[r2SCAN+SOC] Sr4SnP (#123): near-Fermi-level density of states (DOS, window half-width ≈ 0.4 eV) = 0.376 states/eV per atom